[r²SCAN+rVV10] titanium disulfide (TiS2) (P-3m1, no. 164): cell volume (Z = 1) = 57.70 Å³, volume per atom = 19.23 Å³
[r2SCAN] ScInN2 (Amm2): cell volume = 290.5 Å³, number of formula units Z = 6
[PBE+U] RbTlNiO2 (Cccm): cell volume = 776.4 Å³, number of atoms in the cell = 40, volume per atom = 19.41 Å³
[PBEsol] W2MoSiGe5 (C2, no. 5): cell volume = 264.4 Å³, number of formula units Z = 2
[optB88-vdW] platinum diselenide (PtSe2) (Pnnm, no. 58): cell volume = 129.4 Å³, number of formula units Z = 2
[MS2] cubic barium zirconate: cell volume (Z = 1) = 74.02 Å³, volume per atom = 14.80 Å³
[r2SCAN] GeSi7C8 (P3m1, no. 156): cell volume = 168.4 Å³, number of formula units Z = 1
[r2SCAN] Ga3AlN2P2 (P3m1, no. 156): cell volume = 124.4 Å³, number of atoms in the cell = 8
[r2SCAN] RhIr3 (Fmmm, no. 69): cell volume (Z = 4) = 225.0 Å³
[PBE] CZTSe (Cu2ZnSnSe4) (Aem2, no. 39): cell volume (Z = 4) = 775.8 Å³
[r2SCAN] Mo2C (Pnnm): cell volume = 74.36 Å³, number of atoms in the cell = 6
[r²SCAN+U+rVV10] CsVMoCl6 (P3m1, no. 156): cell volume (9 atoms) = 269.2 Å³, volume per atom = 29.91 Å³